Calculated properties

formula  space group  method  result
pirquitasite (SnZnAg₂S₄)  #82  r²SCAN  rms displacement along one axis (S, 0 K) 5.4 pm; rms displacement along one axis (S, 300 K) 12.2 pm; rms displacement along one axis (Zn, 0 K) 5.1 pm; rms displacement along one axis (Zn, 300 K) 12.6 pm; rms displacement along one axis (Ag, 0 K) 5.7 pm; rms displacement along one axis (Ag, 300 K) 18.1 pm
WCaO₄  #88  r²SCAN  rms displacement along one axis (O, 0 K) 5.9 pm; rms displacement along one axis (O, 300 K) 9.8 pm; rms displacement along one axis (Ca, 0 K) 4.8 pm; rms displacement along one axis (Ca, 300 K) 8.4 pm; rms displacement along one axis (W, 0 K) 3.1 pm; rms displacement along one axis (W, 300 K) 7.8 pm